Simulation summary

Q: What does HSE06 momentum matrix elements and transition energies give for the Ba impurity in Al18Ga18N36?
A: The radiative electron capture coefficient is 0.198 10⁻¹³ cm³/s.